Al1 Cu1 Mg14 O16 (P4/mmm), at 300 K; DFT (r2SCAN); ω at 50% κ$_{ph}$ accumulation 69 1/cm; ω at 90% κ$_{ph}$ accumulation 325 1/cm
arsenopyrite-type FeAsSe, at 300 K; DFT (r2SCAN); ω at 50% κ$_{ph}$ accumulation 97 1/cm; ω at 90% κ$_{ph}$ accumulation 195 1/cm
orthorhombic As$_2$O$_5$, at 600 K; DFT (r2SCAN); ω at 50% κ$_{ph}$ accumulation 89 1/cm; ω at 90% κ$_{ph}$ accumulation 254 1/cm
Cr1 Mo1 O6 V2 (R3), at 300 K; r²SCAN+U; ω at 50% κ$_{ph}$ accumulation 88 1/cm; ω at 90% κ$_{ph}$ accumulation 212 1/cm
CuAlSiSe4 (I-4), at 300 K; DFT (r2SCAN); ω at 50% κ$_{ph}$ accumulation 35 1/cm; ω at 90% κ$_{ph}$ accumulation 61 1/cm
Ru3 Sb2 Ti2 (R3m), at 300 K; DFT (r2SCAN); ω at 50% κ$_{ph}$ accumulation 76 1/cm; ω at 90% κ$_{ph}$ accumulation 157 1/cm
S1 Se7 Zn8 (F$\bar{4}$3m), at 600 K; DFT (r2SCAN); ω at 50% κ$_{ph}$ accumulation 38 1/cm; ω at 90% κ$_{ph}$ accumulation 91 1/cm
KLuO2 (R-3m), at 300 K; DFT (r2SCAN); ω at 50% κ$_{ph}$ accumulation 90 1/cm; ω at 90% κ$_{ph}$ accumulation 157 1/cm
Ba1 O6 Sb1 Ta1 (P$\bar{3}$1c), at 600 K; DFT (r2SCAN); ω at 50% κ$_{ph}$ accumulation 56 1/cm; ω at 90% κ$_{ph}$ accumulation 220 1/cm
Mn1 O8 P2 Sn1 (P2$_1$/m), at 300 K; r²SCAN+U; ω at 50% κ$_{ph}$ accumulation 53 1/cm; ω at 90% κ$_{ph}$ accumulation 133 1/cm
F1 Mn1 O1 (Imma), at 600 K; r²SCAN+U; ω at 50% κ$_{ph}$ accumulation 89 1/cm; ω at 90% κ$_{ph}$ accumulation 343 1/cm
suzukiite (BaVSi$_2$O$_7$), at 300 K; r²SCAN+U; ω at 50% κ$_{ph}$ accumulation 68 1/cm; ω at 90% κ$_{ph}$ accumulation 339 1/cm